- Ga$_{16}$Pt$_{7}$Ti$_{6}$ (space group Fm$\bar{3}$m): DFT-r2SCAN energy above hull 94 meV/atom, cohesive energy 4.50 eV/atom, states at Fermi level 0.35 per eV per atom, unenhanced Sommerfeld coefficient 24.4 mJ/(mol K²), density 10.04 g/cm³, formation energy with spin-orbit coupling -0.584 eV/atom
- Ni$_{2}$B (space group Fm$\bar{3}$m): DFT-r2SCAN energy above hull 38 meV/atom, cohesive energy 5.42 eV/atom, states at Fermi level 0.40 per eV per atom, unenhanced Sommerfeld coefficient 2.82 mJ/(mol K²), density 7.62 g/cm³ [lab value: Ni2B (CuAl2 type, I4/mcm): density 7.9 g/cm³]
- KCsPo$_{4}$ (space group P4/mmm): r2SCAN+rVV10 energy above hull 42 meV/atom, cohesive energy 2.54 eV/atom, states at Fermi level 0.32 per eV per atom, unenhanced Sommerfeld coefficient 4.50 mJ/(mol K²), density 6.32 g/cm³, formation energy with spin-orbit coupling -0.589 eV/atom
- Sc3ZrFe (space group Pnma): DFT-r2SCAN energy above hull 169 meV/atom, cohesive energy 4.39 eV/atom, states at Fermi level 0.75 per eV per atom, unenhanced Sommerfeld coefficient 8.80 mJ/(mol K²), density 4.46 g/cm³